Sr2IrN2 in I4/mmm / r2SCAN / states at the Fermi level 0.47 per eV per atom
CeOS<sub>2</sub>Sn in P4/nmm / r2SCAN / states at the Fermi level 0.90 per eV per atom
Co<sub>3</sub>Si in Pmmn / r2SCAN / states at the Fermi level 1.11 per eV per atom
Cu<sub>3</sub>Ni<sub>2</sub>Y in P6/mmm / r2SCAN / states at the Fermi level 0.35 per eV per atom
B<sub>2</sub>VW in Amm2 / r2SCAN / states at the Fermi level 0.42 per eV per atom
AgHfZn<sub>2</sub> in Cmcm / r2SCAN / states at the Fermi level 0.52 per eV per atom
NbRu<sub>3</sub>Ta<sub>2</sub> in Pmma / r2SCAN / states at the Fermi level 0.51 per eV per atom
Ba2Ga5Ge3 in Ibam / r2SCAN / states at the Fermi level 0.28 per eV per atom